{"formula": "ScPtCuAl", "sg": "F-43m", "xc": "DFT (r2SCAN)", "σ_abs/V for a small spherical nanoparticle in water at λ = 400–700 nm [μm²/μm³]": 24, "σ_abs/V for a small spherical nanoparticle in water at λ = 700–1350 nm [μm²/μm³]": 5.1}
{"formula": "Ag2Au4Sn3", "sg": "C2/m", "xc": "DFT (r2SCAN)", "σ_abs/V for a small spherical nanoparticle in water at λ = 400–700 nm [μm²/μm³]": 17, "σ_abs/V for a small spherical nanoparticle in water at λ = 700–1350 nm [μm²/μm³]": 3.5}
{"formula": "Ba4Ag2Au5", "sg": "P2/m", "xc": "DFT (r2SCAN)", "bare intraband plasma frequency ħω_p [eV]": 2.72, "minimum unscreened ħω_p over polarizations [eV]": 2.19, "lowest plasmon frequency [eV]": 7.97, "negative of the ratio of the real to the imaginary part of the permittivity at 633 nm": 0.10, "fraction of incident sunlight absorbed by an opaque specimen [%]": 50, "visible light transmittance of a 10 nm film [%]": 39}
{"formula": "Li5Mg2Ag5", "sg": "C2/m", "case": "(40-1) slab", "xc": "DFT (r2SCAN)", "surface energy σ [J m-2]": 0.8}
{"formula": "Na4Mg3H10", "sg": "I4/mmm", "xc": "r2SCAN shifted to the HSE06 gap", "refractive index n (λ → ∞)": 1.75, "electronic dielectric constant": 3.06, "n(589 nm)": 1.80, "long-wavelength refractive-index anisotropy": 0.007, "birefringence Δn at 589 nm": 0.007, "Abbe number V_d": 23}
{"formula": "C4H7N5O2", "sg": "P21/c", "xc": "r2SCAN + SOC", "valence-band spin splitting [meV]": 0.00, "k-linear spin-splitting coefficient of the valence band [eV Å]": 0.00, "conduction band spin-splitting energy [meV]": 0.00, "SOC-induced spin-splitting parameter α (conduction band) [eV Å]": 0.00}
{"formula": "In3PS3", "sg": "Pmn2_1", "xc": "r2SCAN+rVV10", "band-gap shift per unit pressure [meV/GPa]": 19.5, "theoretical volume deformation potential of the band gap a_V [eV]": -0.63, "theoretical dE_g^dir/d ln V [eV]": -0.63, "bulk modulus B [GPa]": 32.1}
{"formula": "AlWO4(20-1) (C2/m) with a CsAu(110) (Pm-3m) overlayer", "xc": "r2SCAN+rVV10", "separation work [J m-2]": 0.55, "shortest nearest-neighbor distance across the interface [Å]": 2.94, "interface dipole potential [eV]": -3.01}
{"formula": "FrLa(SeO4)2", "sg": "P-3", "xc": "DFT (r2SCAN)", "Se-site V_zz [×10²¹ V/m²]": -5.89, "η_Q(Se)": 0.00}
{"formula": "NpPu2N3", "sg": "Immm", "case": "237Np Mössbauer spectrum", "xc": "DFT (r2SCAN)", "isomer shift (IS) at the Np site relative to NpAl2 [mm/s]": -5}
{"formula": "InAsSe3", "sg": "Cmc2_1", "xc": "DFT (r2SCAN)", "optical dielectric constant calculated with r2SCAN": 11.93}
{"formula": "stannite Cu2HgSiTe4", "sg": "I-42m", "case": "Si_Cu center", "xc": "hybrid DFT (HSE06)", "(+/-) transition level above the valence band [eV]": 0.71}
{"formula": "Ac2TcO5", "sg": "I4/m", "xc": "DFT (r2SCAN)", "ΔE_hull [meV per atom]": 0.0, "cohesive energy per atom [eV per atom]": 6.43, "mass density [g/cm^3]": 8.11, "ΔH_f (incl. SOC) [eV per atom]": -2.991}
{"formula": "Sr2FePdO6", "sg": "R-3", "xc": "r2SCAN+U", "Fe 3d orbital occupancy per atom": 5.6, "occupied Fe 3d band center relative to the Fermi level [eV]": -5.53, "Pd 4d orbital occupancy per atom": 7.7, "occupied Pd 4d band center relative to the Fermi level [eV]": -4.12, "O 2p orbital occupancy per atom": 5.1, "occupied O 2p band center relative to the Fermi level [eV]": -2.27}
{"formula": "Tl2InUTe4", "sg": "P2/m", "xc": "r2SCAN+rVV10", "total magnetic moment per atom [μB per atom]": 0.0}
{"formula": "Cs4WS5", "sg": "P2_1/m", "xc": "DFT (r2SCAN)", "mass density [g/cm^3]": 3.49, "energy relative to the most stable decomposition products [meV per atom]": 46, "cohesive energy per atom [eV per atom]": 3.72}